[r2SCAN+U+rVV10] Tl6MnI8 (P-31m): nearest neighbours (Mn–I) = 2.95 Å, nearest neighbours (Tl–I) = 3.41 Å